Computed values

Calculations on Nb3W3Mo3MnFe2 (Imm2) with hybrid DFT (HSE06) (remark: another spin order may be lower) yield a net magnetisation of 5.69 μB per formula unit. Calculations on tetradymite-type Bi2Te2Se with r2SCAN+rVV10 yield a total magnetic moment of 0.00 μB/formula unit. Calculations on Tm2In3 (Fdd2) with DFT (r2SCAN) (remark: 4f moments left out) yield a magnetic moment per formula unit of 0.00 μB. Calculations on Y2TiAl (P3) with DFT (r2SCAN) (remark: the magnetic order is undecided) yield a magnetic moment per formula unit of 0.7 μB. Calculations on WCrTe4 (P-6m2) with rev-vdW-DF2 (remark: other calculations of this phase find no net moment) yield a total magnetic moment per formula unit of 2.01 μB. With DFT (r2SCAN), we obtain for KSbP2S6 (P21) a magnetic moment of 0.00 μB/formula unit. With DFT (r2SCAN), we obtain for KSr2NCl2 (P-3m1) a net moment of 0.00 μB/formula unit. With DFT (r2SCAN), we obtain for ScCo2Pb (Fm-3m) (remark: another spin order may be lower) a magnetic moment per formula unit of 1.59 μB. Calculations on CaGe2F6 (C2/c) with DFT-PBE yield a total magnetization per formula unit of 0.00 Bohr magnetons. With DFT-PBE, we obtain for LiSbCr4O8 (Imm2) a net magnetic moment of 0.00 μB per formula unit. With DFT (r2SCAN), we obtain for Ti3Pd2PtIn3 (P-62m) (remark: another spin order may be lower) a total magnetic moment per formula unit of 2.2 μB. Calculations on Cu(NH3)2Br (C2/c) with r2SCAN+rVV10 yield a total spin moment of 0.00 μB/formula unit. Calculations on AlTiO3 (P3m1) with DFT (LDA) (remark: another spin order may be lower) yield a total magnetization per formula unit of 0.98 Bohr magnetons. With DFT (r2SCAN), we obtain for KOs2In9 (P6/mmm) a magnetic moment per formula unit of 0.00 μB. With r2SCAN+U, we obtain for Ba2CeMnO5 (Pnma) a magnetic moment of 0.00 μB per formula unit. With r2SCAN+U, we obtain for nickel(II) metavanadate (P-1) a magnetic moment of 0.00 μB per formula unit.